Simulation summary

r2SCAN gives Li4SrSi2S2 (space group No. 164) a cell volume of 170.3 Å³ and a number of atoms in the cell of 9.
rev-vdW-DF2 predicts that CaSn2ZnSe4 (space group No. 99) has a volume of the conventional unit cell of 207.1 Å³, a number of atoms in the cell of 8 and a volume per atom of 25.89 Å³.
SCAN predicts that NaBeAs (space group No. 194) has a unit cell volume (Z = 2) of 111.9 Å³.
HSE06 predicts that Sc2ZrTi3Nb2C8 (space group No. 12) has a unit cell volume of 356.7 Å³, a number of formula units Z of 2 and a volume per atom of 11.15 Å³.
HSE06+D3 gives Ag2MgSiS4 (space group No. 82) a cell volume of 334.1 Å³, a number of formula units Z of 2 and a volume per atom of 20.88 Å³.
PBE gives ZrSnTe4 (space group No. 115) a volume of the conventional unit cell (6 atoms) of 198.3 Å³.
PBEsol gives SrAu3Ga2 (space group No. 191) a unit cell volume of 120.2 Å³ and a number of atoms in the cell of 6.
PBEsol predicts that Na3Co3GeO8 (space group No. 10) has a unit cell volume of 150.3 Å³, a number of formula units Z of 1 and a volume per atom of 10.02 Å³.
r²SCAN+rVV10 gives NaCa4Ta3O12 (space group No. 229) a unit-cell volume of 512.2 Å³ and a number of atoms in the cell of 40.
PBEsol gives Y3Tl3ZrTe8 (space group No. 166) a volume of the conventional unit cell (hexagonal axes) of 1528 Å³, a number of formula units Z of 3 and a volume per atom of 33.95 Å³.
r2SCAN gives AlSn4Ta3O13 (space group No. 1) a unit cell volume of 286.4 Å³ and a number of formula units Z of 1.
HSE06 predicts that Mg2Sc6C (space group No. 225) has a unit cell volume (Z = 4) of 788.3 Å³.
HSE06 gives Sc5AgSe4S4 (space group No. 44) a cell volume V of 661.0 Å³ and a number of atoms in the cell of 28.
r²SCAN+rVV10 gives Ta2Ni3 (space group No. 129) a conventional cell volume (10 atoms) of 133.2 Å³.
PBE+D3(BJ) predicts that chalcopyrite CuGaSe2 has a cell volume V (16 atoms) of 353.0 Å³.
PBEsol gives Nb8Pt (space group No. 69) a unit-cell volume of 617.3 Å³, a number of formula units Z of 4 and a volume per atom of 17.15 Å³.
PBE gives CaLa3Sn2 (space group No. 164) a conventional cell volume (Z = 1) of 192.8 Å³.
r2SCAN gives NaTl-type LiCd (space group No. 227) a volume of the conventional unit cell of 297.0 Å³ and a number of atoms in the cell of 16.
rev-vdW-DF2 predicts that Li2YBiTe4 (space group No. 10) has a unit cell volume of 235.0 Å³ and a number of formula units Z of 1.
r2SCAN gives Pb6Hg2S3Se5 (space group No. 6) a unit cell volume of 455.7 Å³, a number of atoms in the cell of 16 and a volume per atom of 28.48 Å³.
r²SCAN+rVV10 gives Ac2O2(CN2) (space group No. 164) a unit-cell volume (7 atoms) of 127.0 Å³.
PET-OMat-S (machine-learned potential) gives Sn2HgS3 (space group I4/mmm) a unit-cell volume of 285.5 Å³ and a number of formula units Z of 2.
vdW-DF predicts that RuNi2Pb (space group Fm-3m) has a unit cell volume of 244.9 Å³ and a number of atoms in the cell of 16.
OFR2 predicts that Sc3Y2GaN6 (space group No. 187) has a unit cell volume of 171.0 Å³ and a number of formula units Z of 1.